{"formula": "Fe3MnNi12", "sg": "P4/mmm", "xc": "HSE", "unit cell volume (16 atoms) [Å³]": 180.9, "volume per atom [Å³]": 11.30}
{"formula": "CuPd4Se8", "sg": "R-3m, No. 166", "xc": "r²SCAN", "unit cell volume (hexagonal axes, Z = 3) [Å³]": 838.9}